{"formula": "NaHgSe", "sg": "C2/m", "xc": "PET-MAD-S 1.6 (machine-learned potential)", "cell volume V (Z = 4) [Å³]": 346.0}
{"formula": "lithium antimonate", "sg": "R3̄", "xc": "DFT-r2SCAN", "volume of the conventional unit cell (hexagonal axes) [Å³]": 339.5, "number of atoms in the cell": 30}
{"formula": "titanium difluoride", "sg": "R3m", "xc": "PET-MAD-S 1.6+D3(BJ) (machine-learned potential)", "cell volume (hexagonal axes) [Å³]": 104.6, "number of formula units Z": 3, "volume per atom [Å³]": 11.63}
{"formula": "Ag3 Au1 O6", "sg": "P1", "xc": "MACE-MPA-0 (machine-learned potential)", "volume of the conventional unit cell [Å³]": 137.5, "number of formula units Z": 1}
{"formula": "BaBe3O4", "sg": "R3", "xc": "DFT-r2SCAN", "volume of the conventional unit cell (hexagonal axes, Z = 3) [Å³]": 262.6}
{"formula": "thorium diantimonide", "sg": "P4/nmm", "xc": "DFT-PBE", "cell volume V (6 atoms) [Å³]": 178.9}
{"formula": "Ga2 Hg1 P4 Si1", "sg": "I4̄2m", "xc": "DFT-HSE06", "unit cell volume (Z = 2) [Å³]": 331.7}
{"formula": "CsAgMgTe2", "sg": "I-4m2", "xc": "mBEEF", "volume of the conventional unit cell (10 atoms) [Å³]": 347.2}
{"formula": "CuPt-ordered In₀.₅Ga₀.₅Sb", "xc": "DFT-PBE", "conventional cell volume (hexagonal axes) [Å³]": 399.2, "number of atoms in the cell": 12}
{"formula": "BaPd2SnSb", "sg": "P4/nmm", "xc": "DFT-r2SCAN", "cell volume V (10 atoms) [Å³]": 243.6}
{"formula": "Na1 Rb1 S4 Ta2", "sg": "P3̄m1", "xc": "TPSS", "conventional cell volume [Å³]": 155.3, "number of formula units Z": 1, "volume per atom [Å³]": 19.41}
{"formula": "Mg14 Sn1 Zn1", "sg": "Amm2", "xc": "PET-OMat-S (machine-learned potential)", "unit cell volume (32 atoms) [Å³]": 715.0, "volume per atom [Å³]": 22.34}
{"formula": "wurtzite InP", "sg": "P63mc", "xc": "DFT-HSE06", "volume of the unit cell [Å³]": 102.8, "number of formula units Z": 2}
{"formula": "Ba1 Mo3 Te3", "sg": "P6₃/m", "xc": "r²SCAN+rVV10", "cell volume V (Z = 2) [Å³]": 363.3}
{"formula": "S4 Se2 Sn2 Ti1", "sg": "P3̄m1", "xc": "r²SCAN+D3(BJ)", "volume of the unit cell (9 atoms) [Å³]": 205.4}
{"formula": "CoFe3PdNi3", "sg": "Imm2", "xc": "DFT-r2SCAN", "conventional cell volume (16 atoms) [Å³]": 186.8, "volume per atom [Å³]": 11.67}